* rhombohedral Ni₃Se₂(10-11) on top of cubic GaSb(110): r²SCAN+rVV10 (remark: this method failed a lab check: work of separation) work of separation 0.83 J/m²
* IrPd3Pt4 (I4/mmm): r2SCAN meta-GGA resistivity times mean free path along worst axis 7.18 ×10⁻¹⁶ Ω m²
* double perovskite OsNiCa₂O₆: r²SCAN+U states at Fermi level with spin-orbit coupling 0.15 per eV per atom
* MgCs₂I₂Cl₂ (I4/mmm), uniaxial [100] strain of -0.75%: r2SCAN meta-GGA lowest optical phonon at the zone centre (negative if imaginary) 36.85 cm⁻¹, mean electronic relative permittivity 2.991, long-wavelength refractive index (mean over directions) 1.729
* Nb₂Ba₄O₉ (P6₃/m): a fit to the RPA's screening (on r²SCAN's bands) inverse range of the screening 1.33 Å⁻¹
* InAl2N3 (P3m1), +1.5% biaxial strain in the (10-10) plane: r²SCAN+D4 (remark: doubtful) mean electronic relative permittivity 5.229, long-wavelength refractive index (mean over directions) 2.287
* BaGa4O7 (Pmn21), +1% biaxial strain in the (001) plane, other dimensions held: DFT (PBEsol) (remark: doubtful) hole mass (harmonic mean over directions) 1.510 m_e
* Rb₂In₂Te₆O₁₆ (P-1), point defect In_Rb: r²SCAN with HSE06 band edges (remark: further charges may be stable) unpaired electrons (charge +2) 0.00, unpaired electrons (charge +1) 1, unpaired electrons (charge 0) 0.00
* Bi₂CuTi₈ (C2/m): r2SCAN meta-GGA field gradient Vzz (Cu) -6.10 ×10²¹ V/m², field gradient's asymmetry (Cu) 0.78, quadrupole coupling size (Cu) 32.4 MHz, highest NQR line (Cu) 17.8 MHz, field gradient Vzz (Bi) 8.37 ×10²¹ V/m², field gradient's asymmetry (Bi) 0.41
* Ta₃SrSe₆ (P6₃/mcm): HSE06 hybrid DFT calculated band gap with spin-orbit coupling 0.00 eV
* ReAgO₂F₄ (P-42₁m): r²SCAN+rVV10 exfoliation energy 17.9 meV/Å², exfoliation energy 27 meV/atom, layer ionisation energy 7.63 eV
* Ni₃Be₂O₈ (R-3m): r²SCAN+U+rVV10 electrons' least distance to the next band, among the states near their edge 0.26 eV, electron mass in the lightest direction 0.80 mₑ, electron mass in the heaviest direction 1.27 mₑ, distance from the electrons' edge to the other spin's 0.00 eV, electrons' distance to the next band at their edge 0.27 eV, holes' least distance to the next band, among the states near their edge 0.00 eV